First-principles data

SnSiSSe3 in P2_1/m
functional: PET-OMAD-S+D3(BJ) (machine-learned potential)
remark: doubtful: it relaxed to a cell whose proportions differ from the given one's by over 8%
cell volume: 252.2 Å³
number of formula units Z: 2
volume per atom: 21.02 Å³

AgGeF5 in C2/c
functional: r²SCAN
unit-cell volume: 416.1 Å³
number of formula units Z: 4

Co3NiB4 in Cm
functional: GGA-PBEsol
cell volume: 122.1 Å³
number of formula units Z: 2

Zn2CdS3 in Cmc2_1
functional: MACE-MPA-0 (machine-learned potential)
cell volume V: 528.4 Å³
number of formula units Z: 4

cubic antiperovskite Ba3NAs
functional: GGA-PBEsol
volume of the conventional unit cell: 152.8 Å³
number of atoms in the cell: 5
volume per atom: 30.55 Å³

B2 rhodium aluminide in Pm-3m
functional: B3LYP
cell volume (2 atoms): 27.02 Å³
volume per atom: 13.51 Å³

Zn2Ge2As3P in C2
functional: BLYP
cell volume V: 394.2 Å³
number of formula units Z: 2

Sn(SO4)2 in P21/c
functional: r²SCAN
cell volume (Z = 4): 576.8 Å³

calcium oxide
functional: DFT-LDA
unit-cell volume (8 atoms): 106.0 Å³

MnNi3Ge2O8 in Pmc21
functional: PBE+U
unit cell volume (28 atoms): 320.0 Å³

Ga8Ag in I4/mmm
functional: r²SCAN
unit-cell volume: 317.0 Å³
number of formula units Z: 2

Fe2LiCsCl8 in C2/m
functional: r²SCAN+U+rVV10
unit-cell volume: 676.1 Å³
number of formula units Z: 2